First-principles data

| Formula | Space group | Theory | Interband part of Im ε(ω) at a photon energy of 3 eV | Interband part of Im ε(ω) at a photon energy of 5 eV |
|---|---|---|---|---|
| Hf2Zn intermetallic | I4/mmm | r²SCAN | 19 | 8.8 |